DFT results

Formula; Space group; System; measured; Theory; Remark; Result
NaPdUSe3; Cmcm; -; -; r2SCAN; -; "nearest-neighbour bond length d(Pd–Se) 2.51 Å; nearest-neighbour bond length d(U–Se) 2.82 Å; nearest-neighbour bond length d(Na–Se) 3.14 Å"
Ba3Sc2W2O12; Pn-3m; ion: Cu, by: interstitial, directions: 1; -; r²SCAN (on a learned potential's structures, which DFT didn't relax again where its forces were small, with any size correction from that potential's own relaxations); -; copper interstitial migration energy along the most favorable pathway 3.74 eV
Nd3Ni2Sn7; Cmmm; -; -; r2SCAN; -; "ε′(633 nm) -4.2; imaginary part of the dielectric function at 633 nm 21"
AuAgPd₂; P2/m; -; -; HSE06; -; lowest Γ-point phonon frequency excluding acoustic modes (imaginary reported as negative) 76.55 cm-1
Zn₄Ni₄La₃; Immm; -; -; r2SCAN; -; heat of formation -0.33 eV atom⁻¹
AgBiW2O8; C2/m; electrons; -; r²SCAN with spin–orbit coupling; -; "Seebeck coefficient at 300 K and a carrier concentration of 1e+18 cm⁻³ -588 μV/K; Seebeck coefficient at 300 K and a carrier concentration of 1e+19 cm⁻³ -391 μV/K; Seebeck coefficient at 300 K and a carrier concentration of 1e+20 cm⁻³ -198 μV/K; Seebeck coefficient at 300 K and a carrier concentration of 1e+21 cm⁻³ -53 μV/K"
PdMg₂Sr; Cmcm; (010) face, Sr-terminated, with 2 Mg beneath; -; r2SCAN; -; surface energy σ 0.61 J/m2
wurtz-stannite FeCu₂SiS₄; -; -; -; r2SCAN; -; "elastic constant C11 137 GPa; elastic constant C12 61.9 GPa; elastic constant C13 53.3 GPa; elastic constant C22 129 GPa; elastic constant C23 53.7 GPa; elastic constant C33 164 GPa"
AuBaSF; Cmme; -; -; r2SCAN; without LO-TO splitting; maximum zone-center phonon frequency (no LO-TO splitting) 326 cm-1
cubic VTc(110) grown on cubic ZnGa₂O₄(110); -; -; -; r²SCAN+rVV10; -; "shortest interatomic distance across the interface 1.89 Å; dipole-induced potential shift at the interface -0.396 eV"
MgAsS₂Br; C2/m; -; -; r²SCAN+rVV10; -; atomic volume 22.0 Å3/atom
As₄Se₃Te₃; Cm; -3% biaxial (100) strain at constant perpendicular cell length; unstrained As2Se1.5Te1.5 (alloy, amorphous): optical gap = 0.94 eV (optical absorption edge); evGW@r²SCAN; -; calculated band gap Eg 0.52 eV
Ir₃TiSc₂; P4/mmm; -; -; r2SCAN; -; maximum ρλ over the transport axes 31.8 ×10⁻¹⁶ Ω m²
Ta₃Li₅O₁₀; P1̄; -; -; HSE06, on the structure from r²SCAN; -; optical dielectric constant ε∞ calculated with HSE06 3.51
Na2DyTmTe4; P2/m; -; -; r²SCAN+rVV10 shifted to the HSE06 gap; 4f levels left out; "calculated offset of the absorption onset above the band gap 1.12 eV; direct absorption edge (α = 10 μm⁻¹) 2.98 eV; direct absorption coefficient at 589 nm 0.031 per μm; maximum theoretical PV efficiency for a 0.5-micrometer-thick absorber (direct absorption only) 4.4 %"
CuCa₂Si; P2₁/m; -; -; r2SCAN; -; "elastic constant C11 65.5 GPa; elastic constant C12 21.7 GPa; elastic constant C13 24.7 GPa; elastic constant C22 126 GPa; elastic constant C23 23.4 GPa; elastic constant C33 66.4 GPa"
VBaTeO₆; P3̄1c; -; -; HSE06; -; calculated band gap Eg 3.17 eV
NiCrSrAs₂; I4̄m2; -; -; r2SCAN; -; compression modulus 68 GPa
rock-salt RbH; Fm-3m; interstitial H; -; r²SCAN+rVV10 with HSE06 band edges; -; "zero-phonon transition energy for hole capture by the q = -1 defect 2.54 eV; dFC (hole capture, initial charge state -1) 1.68 eV; emission peak energy for radiative hole capture in charge state -1 0.85 eV; full width at half maximum of the emission band at 300 K for hole capture at charge -1 0.75 eV"
PtTiHf₂; P4/mmm; -; -; r2SCAN; -; atomic volume 18.9 Å3/atom
SnNaP; R3m; (112̄0) face; -; r²SCAN+rVV10; -; surface energy σ 0.78 J/m2
FeTiSi; Amm2; (011) face, Ti-terminated, with Si beneath; -; r2SCAN; -; out-of-plane displacement of outer titanium atoms (positive away from the slab centre) -0.11 Å
ReCaF₆; R3̄; -; -; r²SCAN shifted to the HSE06 gap; -; "direct absorption edge (α = 1 μm⁻¹) 4.28 eV; calculated offset of the absorption onset above the band gap 0.03 eV; direct absorption edge (α = 10 μm⁻¹) 8.28 eV; direct absorption coefficient at 589 nm 0.00 per μm; maximum theoretical PV efficiency for a 0.5-micrometer-thick absorber (direct absorption only) 0.0 %"
CrSn(BO3)2; P-1; -; -; r²SCAN+U; -; "elastic constant C44 53.6 GPa; elastic constant C55 64.8 GPa; elastic constant C66 104 GPa; elastic constant C14 -29.8 GPa; elastic constant C15 5.1 GPa; elastic constant C16 16.0 GPa"
Sc4RuCu; P4/mmm; -; -; r2SCAN; -; "L* (CIELAB colour) 72; redness (a*) 6; CIE 1976 b* coordinate 6; CIELAB chroma C* 9"
zinc-blende boron phosphide; F4̄3m; (100) face; -; r2SCAN; may be polar; surface energy σ 2.43 J/m2
Pt₂IrRh₂Co₂; C2/m; -; -; r2SCAN; -; "cobalt 3d density of states at the Fermi energy per eV per cobalt atom 0.94; rhodium 4d density of states at the Fermi energy per eV per rhodium atom 1.12; iridium 5d density of states at the Fermi energy per eV per iridium atom 1.24; platinum 5d density of states at the Fermi energy per eV per platinum atom 0.87"
K₃GaF₆ (potassium hexafluorogallate); P2₁/c; -; -; r2SCAN; -; heat of formation -3.06 eV atom⁻¹
Ag₇Pd; Fm3̄m; -; -; r²SCAN, with independent particles; -; "extinction coefficient κ of the film at a wavelength of 365 nm 1.86; film n at 365 nm 1.22"
Pd2Si; P31m; -; -; r²SCAN+SOC; -; average DOS within approximately ±0.4 eV of the Fermi level 0.216 states/eV per atom
Pb₂SeBr₂; R3̄m; -; -; r²SCAN+rVV10; -; lowest Γ-point phonon frequency excluding acoustic modes (imaginary reported as negative) 39.98 cm-1
Ru₃V₂Mg; P4/mmm; -; -; r²SCAN+rVV10; -; compression modulus 201 GPa